DFT results

r2SCAN+rVV10 predicts that C10H16Br4Se (C2/c) has a unit cell volume of 1394 Å³ and a number of atoms in the cell of 124.
DFT (r2SCAN) predicts that AgPt$_{3}$ (Pmmm) has a unit cell volume of 62.88 Å³ and a number of atoms in the cell of 4.
MS-PBEl predicts that InGa$_{2}$Al$_{2}$Sb$_{5}$ (Imm2) has a unit cell volume of 613.7 Å³ and a number of formula units Z of 2.
optB86b-vdW predicts that Ba$_{2}$LaP$_{2}$ (P$\bar{3}$m1) has a unit cell volume (Z = 1) of 192.1 Å³.
PET-OMat-S (machine-learned potential) gives beta-Ag$_{2}$CdI$_{4}$ (I$\bar{4}$2m) a unit cell volume (Z = 2) of 567.5 Å³.
DFT (PBE) predicts that Nd$_{3}$HgN (Pm$\bar{3}$m) has a unit cell volume (Z = 1) of 126.2 Å³.
r2SCAN+U predicts that CoMnP$_{4}$O$_{12}$ (C2/c) has a unit cell volume (Z = 4) of 882.0 Å³ and a volume per atom of 12.25 Å³.
DFT (r2SCAN) predicts that RaGe$_{7}$N$_{10}$ (Pc) has a unit cell volume (36 atoms) of 502.2 Å³ and a volume per atom of 13.95 Å³.
PET-OMat-S (machine-learned potential) predicts that Co$_{3}$Pd (P$\bar{6}$m2) has a unit cell volume (4 atoms) of 48.58 Å³.
AM05 predicts that half-Heusler TiPtGe (F-43m) has a unit cell volume (Z = 4) of 208.1 Å³ and a volume per atom of 17.35 Å³.
DFT (r2SCAN) gives Mn$_{2}$Fe$_{2}$Rh$_{5}$Hg$_{3}$ (Cmme) a unit cell volume (Z = 4) of 774.2 Å³ and a volume per atom of 16.13 Å³.
DFT (r2SCAN) predicts that Co$_{2}$GaGe (Pmn2$_{1}$) has a unit cell volume of 105.3 Å³, a number of atoms in the cell of 8 and a volume per atom of 13.16 Å³.
MACE-MPA-0 (machine-learned potential) gives Sn$_{6}$Ge$_{5}$Si$_{5}$ (P3m1) a unit cell volume of 422.9 Å³ and a number of formula units Z of 1.
DFT (PBEsol) gives TaPd$_{2}$Ni (P4/mmm) a unit cell volume (4 atoms) of 56.33 Å³.
DFT (PBEsol) gives RuAgP (F$\bar{4}$3m) a unit cell volume (Z = 4) of 181.3 Å³.
DFT (PBEsol) predicts that V$_{4}$CrW (P2/m) has a unit cell volume of 78.44 Å³ and a number of formula units Z of 1.